First-principles data

Q: What does PBEsol give for Mn3CuZn4 (Im-3m)?
A: The unit-cell volume is 203.1 Å³, the number of formula units Z is 2 and the volume per atom is 12.69 Å³.

Task: estimate the PBEsol result for AlInN2 (#156).
Answer: unit cell volume 103.3 Å³ and number of formula units Z 2

Task: estimate the r²SCAN+rVV10 result for pyrochlore Lu2Ge2O7.
Answer: volume of the conventional unit cell (88 atoms) 938.4 Å³

Q: What does r²SCAN+rVV10 give for AlScCl6 (#146)?
A: The unit cell volume (hexagonal axes) is 570.2 Å³ and the number of atoms in the cell is 24.

Task: estimate the PET-MAD-S 1.6 (machine-learned potential) result for V4NbSi3 (#140).
Answer: unit-cell volume (32 atoms) 436.0 Å³

Q: What does r²SCAN+U give for CeSiO4 (#141)?
A: The unit cell volume (Z = 4) is 305.0 Å³ and the volume per atom is 12.71 Å³.

Task: estimate the r²SCAN result for InGa3SbAs3 (Pm).
Answer: unit cell volume (8 atoms) 204.8 Å³

Task: estimate the HSE06 result for Ca2GeSiN4 (#82).
Answer: cell volume 200.8 Å³ and number of formula units Z 2